First-principles data

According to DFT-PBEsol, tetragonal Ca2ZrO4 (I4/mmm) has a unit cell volume (Z = 2) of 198.8 Å³.
According to DFT-HSE06, monoclinic NbW3Ni4Ge4 (Pm) has a volume of the conventional unit cell (Z = 1) of 162.2 Å³.
According to DFT-r2SCAN, CaMgO2 (Pmn21) has a unit cell volume (80 atoms) of 1017 Å³ and a volume per atom of 12.71 Å³.
At the r²SCAN+rVV10 level, hexagonal VSeS (P6_3mc) shows a unit-cell volume of 114.7 Å³ and a number of formula units Z of 2.
According to revPBE, trigonal MgCdZnO3 (P3m1) has a unit cell volume of 84.37 Å³, a number of atoms in the cell of 6 and a volume per atom of 14.06 Å³.
At the DFT-r2SCAN level, orthorhombic ScCu5Ga7 (Imm2) shows a unit-cell volume (Z = 2) of 373.1 Å³.
According to DFT-r2SCAN, cubic ZrRuRhSn (F-43m) has a unit cell volume (Z = 4) of 271.2 Å³.
At the DFT-r2SCAN level, tetragonal Ba2AuTlO4 (P4/mmm) shows a conventional cell volume of 157.7 Å³ and a number of formula units Z of 1.
According to PET-MAD-S 1.6 (machine-learned potential), cubic MgHfRuCu (F-43m) has a unit-cell volume of 249.5 Å³ and a number of formula units Z of 4.
At the DFT-PBEsol level, tetragonal CaAl2ZrO6 (P4/mmm) shows a unit cell volume of 97.03 Å³, a number of formula units Z of 1 and a volume per atom of 9.703 Å³.
At the DFT-PBE level, trigonal Al2NP (P3m1) shows a conventional cell volume (4 atoms) of 60.99 Å³ and a volume per atom of 15.25 Å³.
According to DFT-r2SCAN, orthorhombic titanium diphosphide (Pnma) has a unit cell volume of 170.5 Å³, a number of formula units Z of 4 and a volume per atom of 14.21 Å³.
According to rigid-ion Morse (force field), hexagonal MnZnO2 (P-6m2) (remark: not the ground state) has a cell volume of 47.41 Å³ and a number of atoms in the cell of 4.
According to DFT-PBEsol, B4AlP3As2 (Imm2) has a unit cell volume (20 atoms) of 279.4 Å³.
At the PET-OMat-S (machine-learned potential) level, ZrNi2Ge3 (I4/mmm) shows a conventional cell volume (Z = 4) of 376.1 Å³ and a volume per atom of 15.67 Å³.
At the MACE-MPA-0 (machine-learned potential) level, tetragonal ScLuAl2O6 (I-42m) shows a volume of the unit cell of 194.8 Å³ and a number of atoms in the cell of 20.
At the DFT-PBEsol level, tetragonal InB3P2Sb2 (P-4m2) shows a volume of the conventional unit cell (8 atoms) of 141.8 Å³.
According to r²SCAN+rVV10, orthorhombic K2Pd3S4 (Fmmm) has a cell volume V (Z = 4) of 819.4 Å³.
At the PET-MAD-S 1.6 (machine-learned potential) level, orthorhombic VZr2NbSi4 (Pmmm) shows a unit cell volume (8 atoms) of 130.4 Å³ and a volume per atom of 16.29 Å³.
According to DFT-r2SCAN, tetragonal Sc3C4 (P4/mnc) has a conventional cell volume of 846.3 Å³ and a number of atoms in the cell of 70.
At the DFT-r2SCAN level, CaAgAlF6 (P-31c) shows a volume of the conventional unit cell (18 atoms) of 239.8 Å³.
According to DFT-r2SCAN, NaCu3Ru4O12 (Im-3) has a unit cell volume of 402.0 Å³, a number of atoms in the cell of 40 and a volume per atom of 10.05 Å³.
At the DFT (LDA) level, Ga (Cmce) shows a unit-cell volume of 148.3 Å³ and a number of atoms in the cell of 8.
According to DFT-r2SCAN, orthorhombic In2GeTe3 (Imm2) has a unit cell volume (Z = 2) of 354.8 Å³ and a volume per atom of 29.57 Å³.
According to HISS, tetragonal Cd5SSe3Te (I4mm) has a cell volume V of 470.7 Å³, a number of formula units Z of 2 and a volume per atom of 23.54 Å³.
At the DFT-PBEsol level, tetragonal BaGa4 (I4/mmm) shows a cell volume V (10 atoms) of 217.4 Å³.
At the DFT-r2SCAN level, monoclinic SrLa2TiO6 (C2/m) shows a cell volume V (20 atoms) of 290.5 Å³.
At the RPBE+D3 level, rhombohedral ordered GaTe0.5Se0.5 (R3m) shows a volume of the conventional unit cell (hexagonal axes) of 340.2 Å³ and a number of atoms in the cell of 12.
At the DFT-r2SCAN level, tetragonal Zr4NiCu (P4/mcc) shows a volume of the unit cell of 224.0 Å³ and a number of formula units Z of 2.
At the PBEsol+D3 level, tetragonal barium orthogermanate (I4/mmm) shows a unit cell volume (Z = 2) of 205.4 Å³ and a volume per atom of 14.67 Å³.
At the DFT-PBEsol level, orthorhombic Sr2PbGeO4 (Pmm2) shows a unit cell volume of 159.9 Å³ and a number of atoms in the cell of 8.
According to DFT-PBE, tetragonal Li6HgO4 (P4_2/nmc) has a unit cell volume of 228.3 Å³ and a number of atoms in the cell of 22.